Calculated properties

intermetallic CuAl$_{7}$ (space group P1), neutral $\mathrm{C_{i}}$, 32-atom supercell, Cu-rich conditions / r2SCAN / defect formation energy: 1.2 eV
As$_{4}$Ga$_{4}$HgSe (space group R3m), $\mathrm{Mg_{Ga}}$, 3a site at (0, 0, 0.19) / HSE06 / charge-state transition level (0/−) referenced to the VBM: 0.02 eV / charge-state transition level (0/−) under the CBM: 0.96 eV